Calculated properties

compound & symmetry & system & theory & remark & result \\
\hline
Cs$_{2}$AgFeF$_{6}$ & Fm-3m & - & PBE & - & E$_{form}$ -2.25 eV atom⁻¹ \\
ZrTiFe$_{2}$Sb$_{2}$ & P-4m2 & - & r2SCAN+rVV10 & - & volume per atom 18.7 A^3/atom \\
NaTlTe$_{2}$ & I-42d & - & r2SCAN+rVV10 & - & calculated electronic band gap 0.95 eV \\
Mg$_{2}$PI & R-3m & - & LDA & - & minimum optical phonon frequency ω$_{min}$ at the Γ point (imaginary modes negative) 23.66 cm⁻¹ \\
Ca$_{2}$Zr$_{5}$O$_{12}$ & P1 & - & PBE & - & E$_{form}$ -3.35 eV atom⁻¹ \\
TiNiGe & F-43m & on the lattice of TiPtGe & LDA & - & directionally averaged hole effective mass (harmonic mean) 0.876 m_e; highest spin magnetic moment among all atomic sites 0.000 μB \\
BaIr$_{2}$C & P4/mmm & - & r²SCAN & - & volume per atom 20.8 A^3/atom \\
NaB$_{2}$P$_{2}$ & Pmm2 & wavelength: 633, thickness: 10 & PBEsol, for the best-conducting or the mean polarisation & - & lowest plasmon resonance energy (max-conductivity or avg. polarization) 2.06 eV \\
BaLa$_{4}$PtSi$_{4}$ & Cmcm & - & r²SCAN & - & net magnetization 0.08 μB per atom \\
Ba$_{2}$N & R-3m & +3% biaxial strain in the (0001) plane, other dimensions held & PBEsol & doubtful & strain energy per atom 11.18 meV/atom \\
LiIr & P-6m2 & - & phonons alone in r2SCAN, at 300 K & - & r2SCAN electron mean free path at 300 K 8.3 nm \\
Ge$_{2}$AsP & - & free-standing 2D crystal & PBE+D3(BJ) & - & VBM depth below vacuum 5.35 eV \\
F1 La2 N1 Te1 & Cmme, #67 & - & r2SCANh & - & E$_{form}$ -2.70 eV atom⁻¹ \\
pyrite-type PtO$_{2}$ & - & - & r²SCAN & - & net magnetization 0.00 μB per atom \\
NbMoSe$_{4}$ & Cm & free-standing 2D crystal, 2 layers & PBE+D3(BJ) & - & cleaving energy 0.67 J m⁻² \\
PbSbO2Cl & Cmcm & - & HSE06+D3 & - & E$_{form}$ -1.35 eV atom⁻¹ \\